Crystal & Symmetry & Case & Theory & Remark & Result \\
\hline
Sc4AgInGa2 & R-3m & - & r2SCAN meta-GGA & - & mean imaginary dielectric constant ε₂ due to interband transitions at wavelengths of 800 to 2500 nm 23 \\
triclinic Cr8O21 & P-1 & - & r²SCAN+U & - & energy above the convex hull 38 meV per atom; mass density 3.08 g/cc \\
tetragonal ordered GaSb0.75As0.25 & I-42m & mobile holes (h⁺) & HSE06 + spin-orbit coupling & - & absolute Seebeck coefficient S(T = 900 K) at doping level N = 1e+18 cm⁻³ 404 μV K⁻¹; absolute Seebeck coefficient S(T = 900 K) at doping level N = 1e+19 cm⁻³ 366 μV K⁻¹; absolute Seebeck coefficient S(T = 900 K) at doping level N = 1e+20 cm⁻³ 189 μV K⁻¹; absolute Seebeck coefficient S(T = 900 K) at doping level N = 1e+21 cm⁻³ 77 μV K⁻¹ \\
rhombohedral ZrPu3Na4S8 & R-3m & - & r2SCAN meta-GGA & - & absolute local spin moment on Pu including SOC 4.64 μB; absolute local spin moment on Zr including SOC 0.26 μB; net spin magnetic moment including spin–orbit interaction 15.54 μB per formula unit \\
hexagonal MoTi4C2N3 & P63/mmc & - & r2SCAN meta-GGA & - & formation energy from the elements -1.40 eV per atom \\
double hexagonal close-packed Y & - & - & r2SCAN meta-GGA & - & volume 33.6 Å³/atom \\
tetragonal CuNiLa2C & P4/mmm & - & r2SCAN meta-GGA & - & carbon electric field gradient (Vzz) -2.68 ×10²¹ V/m²; C-site field-gradient asymmetry parameter 0.00 \\
cubic Cd3SbBr3 & Pm-3m & -3.6% equibiaxial strain in (111) & r2SCAN meta-GGA & - & mean density of states in a window of roughly ±0.2 eV centred on EF 0.119 states/eV per atom; energy relative to the unstrained structure 16.70 meV per atom; mean biaxial stress (tension positive) -2.563 GPa \\
Co3WN4 & Pmn21 & (010) surface & r2SCAN meta-GGA & - & surface IP 4.86 eV \\
monoclinic Mg3LiKO4 & Cm & - & DFT (PBEsol) & without LO-TO splitting & top zone-centre optical mode 641 cm-1 \\
orthorhombic Ga4CoSr & Pmma & - & r2SCAN meta-GGA & - & Drude plasma frequency 3.70 eV; vF,rms 5.32 ×10⁵ m/s; ρλ 20.3 ×10⁻¹⁶ Ω m²; ħω_p,min 3.15 eV; plasma frequency along the direction where it is highest 4.12 eV; product of resistivity and electron mean free path along the most favourable axis 17.1 ×10⁻¹⁶ Ω m² \\
tetragonal Ru3Ta & I4/mmm & - & r2SCAN meta-GGA & - & single-axis rms displacement u_rms (Ta, 0 K) 0.030 Å; single-axis rms displacement u_rms (Ru, 0 K) 0.033 Å \\